Computed values

compound; symmetry; method; result
MgLaNi2P2; P-3m1; hybrid DFT (HSE06); volume of the unit cell (6 atoms) 94.95 Å³
InTe; P63/mmc; HSE06+D3; "cell volume 271.5 Å³; number of formula units Z 4; volume per atom 33.94 Å³"
Y2NiPdSi; Imm2; DFT-PBEsol; cell volume (Z = 2) 184.6 Å³
Ca2Ni; I4/mcm; DFT (r2SCAN); "unit cell volume 311.0 Å³; number of atoms in the cell 12"
ZnGaPS; Pbcn; r2SCAN+rVV10; cell volume V (Z = 8) 674.9 Å³
Al2SnS; I-42d; DFT (LDA); "volume of the conventional unit cell (16 atoms) 380.4 Å³; volume per atom 23.78 Å³"
AlGa2N3; Cc; DFT (r2SCAN); "unit cell volume 266.0 Å³; number of atoms in the cell 24"
NiPt; P-6m2; MACE-MPA-0 (machine-learned potential); "volume of the unit cell 27.24 Å³; number of formula units Z 1; volume per atom 13.62 Å³"
CsCl-type ScRh; -; PET-OMat-S (machine-learned potential); "unit cell volume 33.77 Å³; number of formula units Z 1"
InGa5P3As3; Pm; DFT-PBEsol; "unit cell volume (12 atoms) 266.5 Å³; volume per atom 22.21 Å³"
Al11InP2Sb10; Amm2; DFT-PBEsol; conventional cell volume (Z = 2) 1348 Å³
Pd2SnF12; R-3; DFT (r2SCAN); "cell volume V (hexagonal axes) 629.5 Å³; number of atoms in the cell 45; volume per atom 13.99 Å³"
NiSiB2O6; C2/c; r2SCAN+U; volume of the conventional unit cell (Z = 4) 316.0 Å³
BaSb2O6; P-31m; DFT (r2SCAN); "unit-cell volume 142.5 Å³; number of atoms in the cell 9"
BaPtSb; P-6m2; PET-MAD-S 1.6 (machine-learned potential); volume of the conventional unit cell (3 atoms) 89.28 Å³
Zr2VNi3; R-3m; DFT (r2SCAN); "unit cell volume (hexagonal axes) 260.7 Å³; number of formula units Z 3"
LiSrCaAlO4; P21; r2SCAN+rVV10; cell volume V (16 atoms) 206.9 Å³
defect chalcopyrite HgGa2S4; -; DFT-PBE; "volume of the conventional unit cell 332.2 Å³; number of formula units Z 2"
CoP; Pnma; revPBE; volume of the unit cell (Z = 4) 93.04 Å³
InAlBi2; P-4m2; DFT (r2SCAN); "unit-cell volume 282.7 Å³; number of formula units Z 2"
Ga2Al2In3P7; Imm2; hybrid DFT (HSE06); "unit cell volume 631.0 Å³; number of atoms in the cell 28; volume per atom 22.54 Å³"
CsBH2F2; P1; hybrid DFT (HSE06); cell volume (12 atoms) 218.1 Å³
Sc3Ru2Pt; P4/mmm; DFT (r2SCAN); "cell volume V 99.96 Å³; number of formula units Z 1"
LaMg2; P6/mmm; DFT (r2SCAN); "conventional cell volume 85.35 Å³; number of formula units Z 1; volume per atom 28.45 Å³"
Pb2ZnF6; Imm2; hybrid DFT (HSE06); unit cell volume (Z = 2) 266.4 Å³
NiP2; P21/c; DFT (r2SCAN); conventional cell volume (12 atoms) 168.1 Å³
SrZnSi; P63/mmc; DFT-PBEsol; "cell volume V 138.7 Å³; number of atoms in the cell 6; volume per atom 23.11 Å³"
C27H20OSe2; P-1; HSE06+D3; cell volume V (Z = 2) 1071 Å³
Hg3NI3; Pm; DFT-PBEsol; "volume of the conventional unit cell 211.5 Å³; number of atoms in the cell 7"
Ba3FeSi2O8; C2/m; DFT (r2SCAN); "volume of the conventional unit cell (Z = 2) 402.6 Å³; volume per atom 14.38 Å³"
Cs2Ni3Se4; Fmmm; PET-OMat-S (machine-learned potential); "unit cell volume (36 atoms) 1012 Å³; volume per atom 28.10 Å³"
ThCr2Si2-type BaPd2As2; I4/mmm; DFT (r2SCAN); "volume of the unit cell 212.8 Å³; number of atoms in the cell 10; volume per atom 21.28 Å³"